Sc4Te4Se (110) in C2/m, 3.8 Å slab; LDA (remark: doubtful: it includes the strain energy of another functional's geometry); surface energy 0.80 J/m2
Ag2BeSiTe4 (110) in I-4, terminated by a half-occupied layer of AgBe over Te; r²SCAN+rVV10; surface energy 0.56 J/m2
Y2ZrS5 (001) in Pnma, terminated by S over 3 S; r²SCAN; surface energy 0.55 J/m2
Bi2(SeO3)2(SeO4) in C2/c, (110) slab, terminated by a half-occupied layer of O over O and Se; r²SCAN; surface energy 0.31 J/m2
V6Mo2Mn in C2/m, (001) surface, 6.3 Å film; MACE-MPA-0 (machine-learned potential); surface energy 3.16 J/m2
Zr3O (151) in Cmc2_1; GGA-PBEsol; surface energy 1.94 J/m2
CuInS2 (010) in Pnma, 9.5 Å slab; r²SCAN+D3(BJ) (remark: doubtful: it includes the strain energy of another functional's geometry); surface energy 0.69 J/m2
Nb2Pt3S8 (100) in Pbam; r²SCAN+rVV10; surface energy 0.49 J/m2
Sc4IrCu2Al in R-3m, (01-12) surface, ending in Cu over Sc; r²SCAN; surface energy 1.39 J/m2
CdZnSb4 (131) in F222; r²SCAN+rVV10; surface energy 0.49 J/m2
orthorhombic Sb2Se3 (001), terminated by Se over Sb; r²SCAN+rVV10; surface energy 0.19 J/m2
CaAu2Si (101) in Pnma; r²SCAN; surface energy 0.85 J/m2
TiV2N (100) in P4/nmm, 6.0 Å slab; r²SCAN; surface energy 2.92 J/m2
BaTm2S4 in Pnma, (100) surface, ending in Ba over S; r²SCAN+rVV10; surface energy 0.86 J/m2
Ni37B36 (021) in C2, spin polarisation off; r²SCAN; surface energy 1.67 J/m2
HfCoGe2 (100) in P4/nmm, 11.3 Å slab; PET-OMat-S (machine-learned potential); surface energy 1.60 J/m2